Computed values

Formula, Symmetry, Method, Result
tetragonal Cs2AgF4, -, r2SCAN meta-GGA, volume of the unit cell (14 atoms) 292.3 Å³
Sr4Bi2PN, Amm2, r2SCAN meta-GGA, volume of the conventional unit cell (Z = 2) 494.9 Å³
Y6Pd16In7, Fm-3m, r2SCAN meta-GGA, unit-cell volume (116 atoms) 2238 Å³
Sr3Ni2O5F2, I4/mmm, PBE+U, cell volume (Z = 2) 323.0 Å³